First-principles data

PdZnMgF$_{6}$ (P$\bar{3}$1c, No. 163) was studied in r2SCAN meta-GGA, where its density-of-states mass of conduction electrons equals 30 m0, its conduction band effective density of states N$_{c}$ at 300 K equals 4.1e+21 cm^-3, its spacing of the two lowest conduction bands in the spin channel of the CBM equals 0.01 eV, its effective mass (holes) equals 24 m0, its DOS effective mass m*$_{DOS}$ (holes) equals 28 m0 and its effective density of states for holes at T = 300 K equals 3.8e+21 cm^-3.
Within r²SCAN+rVV10, C24H26N2O2Si2 (P-1) is found to have a density-of-states mass of conduction electrons of 6.6 m0, a conduction band effective density of states N$_{c}$ at 300 K of 4.2e+20 cm^-3, a splitting between the lowest and second-lowest conduction bands of 0.89 eV, an effective mass (holes) of 3.2 m0, a DOS effective mass m*$_{DOS}$ (holes) of 3.1 m0 and an effective density of states for holes at T = 300 K of 1.4e+20 cm^-3.
Within r2SCAN meta-GGA, Li3Mg2BrO6 (C2/m) is found to have a density-of-states mass of conduction electrons of 1.8 m0, a conduction band effective density of states N$_{c}$ at 300 K of 6e+19 cm^-3, a splitting between the lowest and second-lowest conduction bands of 0.44 eV, an effective mass (holes) of 2.0 m0, a DOS effective mass m*$_{DOS}$ (holes) of 4.6 m0 and an effective density of states for holes at T = 300 K of 2.5e+20 cm^-3.
Within r²SCAN+rVV10, La3AsTe6 (Cmc21) is found to have a density-of-states mass of conduction electrons of 1.1 m0, a conduction band effective density of states N$_{c}$ at 300 K of 2.9e+19 cm^-3, a splitting between the lowest and second-lowest conduction bands of 0.70 eV, an effective mass (holes) of 2.7 m0, a DOS effective mass m*$_{DOS}$ (holes) of 4.7 m0 and an effective density of states for holes at T = 300 K of 2.5e+20 cm^-3.
Within r2SCAN meta-GGA, K2Zn2Mo3O12 (P21/c) is found to have a density-of-states mass of conduction electrons of 8.2 m0, a conduction band effective density of states N$_{c}$ at 300 K of 5.9e+20 cm^-3, a splitting between the lowest and second-lowest conduction bands of 0.00 eV, an effective mass (holes) of 45 m0, a DOS effective mass m*$_{DOS}$ (holes) of 19 m0 and an effective density of states for holes at T = 300 K of 2.2e+21 cm^-3.
Within r2SCAN meta-GGA, SnAgTeO$_{6}$ (C2/c, No. 15) is found to have a density-of-states mass of conduction electrons of 6.6 m0, a conduction band effective density of states N$_{c}$ at 300 K of 4.2e+20 cm^-3, a spacing of the two lowest conduction bands in the spin channel of the CBM of 1.74 eV, an effective mass (holes) of 1.6 m0, a DOS effective mass m*$_{DOS}$ (holes) of 3.3 m0 and an effective density of states for holes at T = 300 K of 1.5e+20 cm^-3.
TaTeBr$_{9}$ (P2$_{1}$/m, No. 11) was studied in r²SCAN+rVV10, where its density-of-states mass of conduction electrons equals 2.9 m0, its conduction band effective density of states N$_{c}$ at 300 K equals 1.3e+20 cm^-3, its splitting between the lowest and second-lowest conduction bands equals 0.00 eV, its effective mass (holes) equals 2.8 m0, its DOS effective mass m*$_{DOS}$ (holes) equals 4.7 m0 and its effective density of states for holes at T = 300 K equals 2.5e+20 cm^-3.
BeCs$_{2}$O$_{2}$ (C2/m, No. 12) was studied in r2SCAN meta-GGA, where its density-of-states mass of conduction electrons equals 0.43 m0, its conduction band effective density of states N$_{c}$ at 300 K equals 7.1e+18 cm^-3, its splitting between the lowest and second-lowest conduction bands equals 1.55 eV, its effective mass (holes) equals 6.4 m0, its DOS effective mass m*$_{DOS}$ (holes) equals 5.9 m0 and its effective density of states for holes at T = 300 K equals 3.6e+20 cm^-3.
Within r²SCAN+rVV10, C$_{10}$H$_{13}$BiI$_{2}$O$_{2}$ (C2/c, No. 15) is found to have a density-of-states mass of conduction electrons of 9.7 m0, a conduction band effective density of states N$_{c}$ at 300 K of 7.6e+20 cm^-3, a splitting between the lowest and second-lowest conduction bands of 0.00 eV, an effective mass (holes) of 2.6 m0, a DOS effective mass m*$_{DOS}$ (holes) of 4.8 m0 and an effective density of states for holes at T = 300 K of 2.6e+20 cm^-3.
LaSO$_{4}$Cl (P2$_{1}$/c, No. 14) was studied in r2SCAN meta-GGA, where its density-of-states mass of conduction electrons equals 47 m0, its conduction band effective density of states N$_{c}$ at 300 K equals 8.2e+21 cm^-3, its splitting between the lowest and second-lowest conduction bands equals 0.00 eV, its effective mass (holes) equals 2.7 m0, its DOS effective mass m*$_{DOS}$ (holes) equals 4.1 m0 and its effective density of states for holes at T = 300 K equals 2.1e+20 cm^-3.
Within r²SCAN+rVV10, SnAg$_{2}$BaTeSe$_{3}$ (P1, No. 1) is found to have a density-of-states mass of conduction electrons of 0.46 m0, a conduction band effective density of states N$_{c}$ at 300 K of 7.9e+18 cm^-3, a splitting between the lowest and second-lowest conduction bands of 1.39 eV, an effective mass (holes) of 0.37 m0, a DOS effective mass m*$_{DOS}$ (holes) of 0.39 m0 and an effective density of states for holes at T = 300 K of 6.1e+18 cm^-3.
Within r²SCAN+U, CrNa$_{2}$Cl$_{6}$ (P2$_{1}$/c, No. 14) is found to have a density-of-states mass of conduction electrons of 2.3 m0, a conduction band effective density of states N$_{c}$ at 300 K of 9e+19 cm^-3, a spacing of the two lowest conduction bands in the spin channel of the CBM of 0.13 eV, an energy of the opposite-spin conduction band minimum above the CBM of 2.25 eV, an effective mass (holes) of 6.4 m0 and a DOS effective mass m*$_{DOS}$ (holes) of 6.7 m0.
VMgRbCl$_{6}$ (C2, No. 5) was studied in r²SCAN+U+rVV10, where its density-of-states mass of conduction electrons equals 5.8 m0, its conduction band effective density of states N$_{c}$ at 300 K equals 3.5e+20 cm^-3, its spacing of the two lowest conduction bands in the spin channel of the CBM equals 1.47 eV, its energy of the opposite-spin conduction band minimum above the CBM equals 1.21 eV, its effective mass (holes) equals 16 m0 and its DOS effective mass m*$_{DOS}$ (holes) equals 11 m0.
Pb3I4Br2 (R-3m) was studied in r²SCAN+rVV10, where its density-of-states mass of conduction electrons equals 0.65 m0, its conduction band effective density of states N$_{c}$ at 300 K equals 1.3e+19 cm^-3, its splitting between the lowest and second-lowest conduction bands equals 0.10 eV, its effective mass (holes) equals 3.9 m0, its DOS effective mass m*$_{DOS}$ (holes) equals 8.1 m0 and its effective density of states for holes at T = 300 K equals 5.8e+20 cm^-3.
Within r2SCAN meta-GGA, Rb2LaSmO4 (P2/m) is found to have a density-of-states mass of conduction electrons of 0.89 m0, a conduction band effective density of states N$_{c}$ at 300 K of 2.1e+19 cm^-3, a splitting between the lowest and second-lowest conduction bands of 0.06 eV, an effective mass (holes) of 1.5 m0, a DOS effective mass m*$_{DOS}$ (holes) of 1.6 m0 and an effective density of states for holes at T = 300 K of 4.9e+19 cm^-3.
Within r²SCAN+U, calcium manganese pyrophosphate (P-1, No. 2) is found to have a density-of-states mass of conduction electrons of 0.52 m0, a conduction band effective density of states N$_{c}$ at 300 K of 9.4e+18 cm^-3, a spacing of the two lowest conduction bands in the spin channel of the CBM of 0.44 eV, an effective mass (holes) of 43 m0, a DOS effective mass m*$_{DOS}$ (holes) of 18 m0 and an effective density of states for holes at T = 300 K of 1.9e+21 cm^-3.